Calculations on GeSe$_{2}$ (germanium diselenide) (P4$_{2}$/nmc, no. 137) with r2SCAN+D4 yield a cell volume (6 atoms) of 155.0 Å³.

Calculations on Sc3Zr4Tc16Zn (P3m1) with PBEsol yield a cell volume (24 atoms) of 392.4 Å³.

Calculations on UV2O7(SeO3) (P-1) with r2SCAN+rVV10 yield a cell volume of 413.8 Å³, a number of formula units Z of 2 and a volume per atom of 14.78 Å³.

With PBE+U, we obtain for EuOs2Si2 (Fddd) a cell volume (40 atoms) of 781.6 Å³.

Calculations on ordered W$_{0.25}$Mo$_{0.75}$S$_{1.5}$Se$_{0.5}$ (Cm, no. 8) with GFN1-xTB (tight binding) (remark: doubtful: it relaxed to a cell whose proportions differ from the given one's by over 8%) yield a cell volume of 432.2 Å³, a number of atoms in the cell of 24 and a volume per atom of 18.01 Å³.

With PBEsol, we obtain for BaMgGa (P4/nmm, no. 129) a cell volume (6 atoms) of 176.2 Å³.

Calculations on Fe$_{3}$Pd$_{2}$ (P4/mmm, no. 123) with PBE yield a cell volume (Z = 2) of 134.5 Å³.

Calculations on Co6Ir (P63/m) with r²SCAN yield a cell volume (Z = 2) of 158.3 Å³.

With r2SCAN+rVV10, we obtain for RbLiTlSe$_{2}$ (C2/m, no. 12) a cell volume of 626.6 Å³, a number of atoms in the cell of 20 and a volume per atom of 31.33 Å³.

Calculations on HgPt$_{3}$O$_{6}$ (Cmmm, no. 65) with r2SCANh yield a cell volume (20 atoms) of 235.6 Å³.

With rVV10, we obtain for SbSeCl (C2/m, no. 12) a cell volume of 336.5 Å³ and a number of atoms in the cell of 12.

Calculations on rutile TiO2 (P42/mnm) with Buckingham (force field) yield a cell volume (Z = 2) of 60.73 Å³.

With r2SCAN+U, we obtain for CoF$_{4}$ (cobalt tetrafluoride) (C2/c, no. 15) a cell volume (40 atoms) of 478.4 Å³.

Calculations on ThSbTe (P4/nmm, no. 129) with r²SCAN yield a cell volume of 181.6 Å³ and a number of atoms in the cell of 6.

With PET-MAD-S 1.6 (machine-learned potential), we obtain for TaV3 (Fm-3m) a cell volume (Z = 4) of 235.4 Å³.

Calculations on ordered Hg$_{0.4}$Zn$_{0.6}$S$_{0.6}$Te$_{0.4}$ (R3m, no. 160) with PBEsol yield a cell volume (hexagonal axes) of 746.9 Å³, a number of atoms in the cell of 30 and a volume per atom of 24.90 Å³.

Calculations on Bi$_{4}$NO$_{4}$Cl (C2/m, no. 12) with LDA yield a cell volume (20 atoms) of 345.8 Å³ and a volume per atom of 17.29 Å³.

Calculations on NaCl-type gallium phosphide with MACE-MPA-0 (machine-learned potential) yield a cell volume of 134.6 Å³ and a number of atoms in the cell of 8.

Calculations on BiScN2 (C2/m) with PET-MAD-S 1.6+D3(BJ) (machine-learned potential) yield a cell volume of 221.6 Å³ and a number of formula units Z of 4.

With r2SCAN+U, we obtain for MnSiO$_{3}$ (manganese metasilicate) (C222$_{1}$, no. 20) a cell volume (20 atoms) of 278.4 Å³.

With PBEsol, we obtain for HfTa$_{2}$O$_{7}$ (Pa$\bar{3}$, no. 205) a cell volume of 780.7 Å³ and a number of formula units Z of 4.

Calculations on Ga$_{5}$AlAs$_{6}$ (C222, no. 21) with PET-OMat-S (machine-learned potential) yield a cell volume (24 atoms) of 570.5 Å³.

With PBEsol, we obtain for OsRhAl$_{2}$ (Fm$\bar{3}$m, no. 225) a cell volume (Z = 4) of 212.0 Å³.

With r²SCAN, we obtain for Zn$_{2}$GeS$_{4}$ (I$\bar{4}$2m, no. 121) a cell volume of 297.1 Å³ and a number of formula units Z of 2.

With PBE, we obtain for BaMgOS (R3m, no. 160) a cell volume (hexagonal axes) of 246.7 Å³, a number of formula units Z of 3 and a volume per atom of 20.56 Å³.

With HSE06, we obtain for HfTi$_{2}$Os$_{3}$Al$_{6}$ (Imm2, no. 44) a cell volume (24 atoms) of 353.3 Å³.

Calculations on VFe2Al3 (P-3m1) with r²SCAN yield a cell volume of 78.78 Å³, a number of atoms in the cell of 6 and a volume per atom of 13.13 Å³.

Calculations on Hg2Pd2Se3S (P1) with optB86b-vdW yield a cell volume of 182.6 Å³ and a number of formula units Z of 1.

With r2SCAN+rVV10, we obtain for CsZr$_{4}$N$_{5}$ (R$\bar{3}$m, no. 166) a cell volume (hexagonal axes) of 421.5 Å³ and a number of atoms in the cell of 30.

With PBEsol+D3, we obtain for LiCdSeI (R3m, no. 160) a cell volume (hexagonal axes, Z = 3) of 340.5 Å³ and a volume per atom of 28.37 Å³.

With PBEsol, we obtain for Rb2CuCl2Br2 (Cmce) a cell volume (Z = 4) of 822.4 Å³.

Calculations on Li$_{4}$SnO$_{4}$ (P$\bar{1}$, no. 2) with MACE-MPA-0 (machine-learned potential) yield a cell volume of 195.9 Å³, a number of atoms in the cell of 18 and a volume per atom of 10.88 Å³.